C14 Laves phase NbFe2 (P63/mmc) by LAK → unit cell volume 176.9 Å³, number of formula units Z 4